DFT results

r2SCAN+rVV10 gives Sn3Se2S (P-3m1) an EFG asymmetry (Se) of 0.00, an electric field gradient (EFG) Vzz at sulfur nuclei of -1.41 ×10²¹ V/m², an EFG asymmetry (S) of 0.00, an unsigned quadrupole coupling constant (QCC) of S of 2.37 MHz and a highest zero-field quadrupole resonance frequency of the S nuclei of 1.19 MHz.